C$_{8}$H$_{8}$Cl$_{2}$N$_{4}$Zn (Ccce) was studied in HSE, where its theoretical least direct gap equals 3.60 eV and its theoretical band gap with spin-orbit coupling equals 3.60 eV.
Within r²SCAN+U, Fe2 Mo3 O12 (Pbcn) is found to have a mean phonon frequency (Fe) of 239 cm-1, a mean phonon frequency (Mo) of 304 cm-1 and a mean phonon frequency (O) of 429 cm-1.